cubic Fr2Pb2O3 (I2_13) by r2SCAN+rVV10 -> conduction-band effective mass 0.63 m0